Computed values

r2SCAN with HSE06 band edges predicts that a N atom occupying an O lattice site (NO) in AlBaFO4Sr2 (I4/mcm, No. 140) has a (3+/2+) charge transition level below the CBM of 5.96 eV, a (2+/+) charge transition level above the VBM of 1.15 eV, a (2+/+) charge transition level below the CBM of 4.97 eV, a (+/0) charge transition level above the VBM of 1.21 eV and a donor ionization energy (+/0) of 4.91 eV.
r2SCAN with HSE06 band edges predicts that interstitial N (N_{i}) in ordered In0.5Al0.5N (Pmc21, No. 26) (remark: further charges may be stable) has a (2+/+) charge transition level below the CBM of 1.99 eV, a (+/0) charge transition level above the VBM of 1.84 eV, a donor ionization energy (+/0) of 0.67 eV, an acceptor ionization energy (0/-) of 2.39 eV and a (0/-) charge transition level below the CBM of 0.12 eV.
r2SCAN with HSE06 band edges gives a Cu interstitial (Cu_{i}) in F3Y (P63/m, No. 176) (remark: further charges may be stable) a (3+/2+) charge transition level below the CBM of 9.39 eV, a (2+/+) charge transition level above the VBM of 3.87 eV, a (2+/+) charge transition level below the CBM of 6.56 eV, a (+/0) charge transition level above the VBM of 8.18 eV and a donor ionization energy (+/0) of 2.25 eV.
HSE06 predicts that a Mo vacancy defect (VMo) in ordered W0.5Mo0.5S2 (Cmm2, No. 35) (remark: further charges may be stable) has a (0/-) charge transition level below the CBM of 1.13 eV, a (-/2-) charge transition level above the VBM of 0.84 eV, a (-/2-) charge transition level below the CBM of 0.69 eV, a (2-/3-) charge transition level above the VBM of 1.41 eV and a (2-/3-) charge transition level below the CBM of 0.12 eV.